Compound & Symmetry & Case & Functional & Remark & Result \\
\hline
SrCaAu2Sn2 & P-3m1 & - & r2SCAN & - & DOS within ~0.2 eV of E_F 0.317 states/eV per atom \\
tetragonal AlTiN2 & P4/mmm, No. 123 & - & r2SCAN & - & Drude plasma energy ħΩ_p 5.94 eV; square root of the mean-square Fermi velocity 6.98 ×10⁵ m/s; ρλ 9.85 ×10⁻¹⁶ Ω m²; minimum plasma frequency 5.54 eV; maximum plasma energy ħω_p 6.13 eV; resistivity–mean free path product along the best axis 9.58 ×10⁻¹⁶ Ω m² \\
RbHgF4 & C2/c & - & r2SCAN shifted to the HSE06 gap & - & refractive index along c* at a wavelength of 589 nm 1.48; refractive index for 589 nm light polarised parallel to the a-axis 2.06; n (E ∥ b, λ = 589 nm) 2.18 \\
cubic VPtAl & F-43m, No. 216 & - & HSE12 & - & electron effective mass m* 0.36 mₑ \\
C12H14AgF6N6Sb & C2/c & - & r2SCAN+rVV10 & - & magnetization M 0.00 μB per atom \\
orthorhombic Sc2Ru3Al & Cmmm, No. 65 & - & r2SCAN & - & worst-axis resistivity scaling figure of merit ρ_0 × λ 10.2 ×10⁻¹⁶ Ω m² \\
monoclinic Ge2C3 & C2/m, No. 12 & - & GFN1-xTB (tight binding) & - & atomic volume 11.3 Å³ per atom \\
tetragonal YCu2GeSi & I4mm, No. 107 & - & r2SCAN & - & small-sphere absorption in water over the 400–700 nm range 16 μm²/μm³; small-sphere absorption in water over the 700–1350 nm range 5.9 μm²/μm³ \\
MgFeP2O7 & P-1 & at 300 K & r2SCAN+U & - & 50% thermal conductivity accumulation frequency 70 cm⁻¹; 90% thermal conductivity accumulation frequency 201 cm⁻¹ \\
monoclinic ZrSnS3Se & Cm, No. 8 & two-dimensional crystal, 2-layer-thick film & r2SCAN+rVV10 & doubtful: the smearing may have much effect on the result & surface electron affinity 6.17 eV \\
tetragonal LiCuIn2Te4 & I-4, No. 82 & - & strained cells' levels (r2SCAN, without spin-orbit coupling) & - & valence-band deformation potential 1.0 eV \\
tetragonal YNiLiSi2 & I-4m2, No. 119 & - & optB86b-vdW & - & DOS within ~0.2 eV of E_F 0.420 states/eV per atom \\
monoclinic MnP4 & Cc, No. 9 & - & r2SCAN & - & square root of the a-axis mean-square displacement of Mn at 298 K 0.050 angstrom; RMS atomic displacement (Mn, b axis, 298 K) 0.048 angstrom; u_rms,∥c(Mn, 298 K) 0.051 angstrom; square root of the a-axis mean-square displacement of P at 298 K 0.057 angstrom; RMS atomic displacement (P, b axis, 298 K) 0.059 angstrom; u_rms,∥c(P, 298 K) 0.061 angstrom \\
monoclinic In2Ga2S5Se & C2, No. 5 & -4.5% [100] uniaxial strain & HSE06 & - & lowest Γ-point phonon frequency excluding acoustic modes (imaginary reported as negative) 51.57 cm⁻¹ \\
Na3TaSe4 & I-42m & - & LDA & - & electron effective mass m* 1.37 mₑ \\
rhombohedral KBrCl2 & R-3m, No. 166 & - & vdW-DF-cx & - & atomic volume 28.8 Å³ per atom \\